First-principles data

At the r2SCAN+rVV10 shifted to the HSE06 gap level, C12H11Cl3N3Ru (P-1, No. 2) shows a theoretical absorption onset energy minus bandgap of 0.03 eV, a direct absorption onset at α = 10 μm⁻¹ of 3.42 eV, a direct absorption coefficient at 589 nm of 1.8 per μm and an ideal PCE at 0.5 μm absorber thickness (direct transitions only) of 6.9 %.
According to r2SCAN+rVV10 with HSE06 band edges, GaN(110) (F-43m) on BaSi2O5(100) (Pnma) has a hole barrier from the film into the substrate of 2.35 eV and an electron barrier from the substrate into the film of -1.33 eV.
According to r2SCAN+rVV10, C6H6NBr (P21/m, No. 11) has an electron m* (∥ a) of 1.9 mₑ and an electron mass parallel to the b-axis of 6.4 mₑ.
According to r2SCAN+U, MnTeO3 (Pnma) has an atomic volume of 13.1 Å³ per atom.
According to SevenNet-l3i5 (machine-learned potential), CdSnP2 (P-4m2) has an incompressibility of 53 GPa.
At the MACE-MPA-0 (machine-learned potential) level, Pb2HgMgAs4 (I-4, No. 82) (at the lattice parameters of MgHgSn2As4) shows a c44 of 4.41 GPa, a polycrystalline Poisson's ratio ν (Hill average) of 0.453, a longitudinal wave speed c_L in a polycrystal of 3.102 km s⁻¹, a polycrystalline shear wave velocity of 0.907 km s⁻¹ and a Debye temperature (elastic) of 100.2 K.
According to r2SCAN, SnZrSc (P4/nmm, No. 129) has an optical dielectric constant (real part, 633 nm) of 4.5 and an imaginary permittivity ε″ at 633 nm of 24.
According to Stillinger-Weber (force field), HgCd3STe3 (Pm, No. 6) (under an applied pressure of 1.5 GPa) (remark: without LO-TO splitting) has a highest optical phonon frequency at Γ of 348 cm^-1.
According to r2SCAN, SnAu2Y2 (P4/mbm, No. 127) has an intraband plasma frequency of 4.35 eV, a square root of the mean-square Fermi velocity of 6.97 ×10⁵ m/s, a figure of merit ρ_0λ of 18.9 ×10⁻¹⁶ Ω m², a smallest principal plasma frequency of 3.08 eV, a maximum Drude plasma frequency of 6.15 eV and an electrical resistivity times electron mean free path (ρ·λ) for transport along the best axis of 9.32 ×10⁻¹⁶ Ω m².
According to r2SCAN+U, Sr4FeRuO8 (Cmmm) has a shear modulus of elasticity of 71.8 GPa, a Young modulus of 182 GPa, a Poisson coefficient of 0.27, a crystallographic density D_x of 5.49 g/cm³, a B of 131 GPa and a universal anisotropy of 0.04.
According to r2SCAN, Ga3V4Hf2N3 (C2/c, No. 15) has a bulk resistivity times mean free path along the axis where the product is largest of 84.4 ×10⁻¹⁶ Ω m².
According to r2SCAN, Mg2Cu3SbO6 (R-3c) (-2.4% biaxial strain in the (10-10) plane) has a theoretical band-gap energy of 1.61 eV.
According to PET-OMat-S (machine-learned potential), Pb2CoGdSi (Fmm2, No. 42) has a Debye temperature (elastic) of 187.1 K.
According to r2SCAN, Ba3LiSbO6 (R-3c, No. 167) has a splitting of the top two valence bands of 0.00 eV.
According to GW (G₀W₀@r2SCAN), ZnGe2(NH3)2(CH3)2SeS3 (P1, No. 1) has a theoretical band-gap energy of 4.09 eV.
According to HSE06, the Vac_O–Vac_Si complex in Si2N2O (Cmc21, No. 36) (remark: v_Si can rearrange into a lower defect) has a binding energy of the complex for (Vac_O-Vac_Si)^{×} formed from Vac_O^{×} + Vac_Si^{×} (> 0 is attractive) of 3.09 eV and a binding energy of the complex for (Vac_O-Vac_Si)′ formed from Vac_O^{×} + Vac_Si′ (> 0 is attractive) of 3.65 eV.